Formula	Space group	Method	Result
MnIrTe4	P2/m	hybrid DFT (HSE06)	calculated energy gap 0.00 eV
Ag2PdCr2O6	C2/m	r2SCAN+U	V<sub>zz</sub> at the Ag nucleus -18.2 ×10²¹ V/m²; electric field gradient asymmetry η at the silver nucleus 0.03; V<sub>zz</sub> at the Cr nucleus 2.12 ×10²¹ V/m²; electric field gradient asymmetry η at the chromium nucleus 0.47; unsigned quadrupole coupling constant (QCC) of Cr 7.68 MHz; frequency of the uppermost Cr NQR line 3.98 MHz
LaTc<sub>2</sub>C<sub>2</sub>	Fddd	DFT (r2SCAN)	⟨V<sub>Bader</sub>⟩(La) 20.1 Å³; ⟨V<sub>Bader</sub>⟩(Tc) 14.8 Å³; ⟨V<sub>Bader</sub>⟩(C) 11.3 Å³
Pb<sub>2</sub>PtO<sub>6</sub>	Pnnm	Boltzmann equation in r2SCAN	off-diagonal share of the lattice thermal conductivity at 300 K from r2SCAN Boltzmann transport 2.00 %; κ<sub>L</sub> anisotropy (max/min) at 300 K from the r²SCAN phonon BTE 2.63; worst-direction phonon thermal conductivity k<sub>ph</sub> at 300 K (Boltzmann transport, r2SCAN) 5.69 W/m·K; average frequency-normalised phonon linewidth at 300 K (Boltzmann transport, r2SCAN) 2.00 %; orientationally averaged κ<sub>lat</sub> at 300 K from r2SCAN 9.8 W/m·K
LaSb<sub>3</sub>Se<sub>6</sub>	P2<sub>1</sub>/m	r2SCAN+rVV10	energy above the convex hull 10 meV/atom; E<sub>coh</sub> 3.68 eV/atom; D<sub>calc</sub> 5.64 g/cm3; heat of formation with spin-orbit effects included -0.791 eV/atom
Ba3Ho2Cu2PtO10	C2/m	DFT (r2SCAN)	separation of the two highest valence bands in the VBM spin channel 0.10 eV
C<sub>2</sub>H<sub>9</sub>BKN	P2<sub>1</sub>/c	hybrid DFT (HSE06)	calculated energy gap 5.02 eV
K<sub>3</sub>CePu<sub>2</sub>O<sub>9</sub>	Cm	DFT (r2SCAN)	minimum Pu–O interatomic distance 1.94 Å; minimum Ce–O interatomic distance 2.13 Å; minimum K–O interatomic distance 2.88 Å